Compound & Symmetry & Theory & Atomic volume [A^3/atom] \\
\hline
Ni$_3$Cu & I4/mmm & DFT (r2SCAN) & 10.7 \\
Ta$_{11}$W & Cmmm & EAM (force field) & 17.8 \\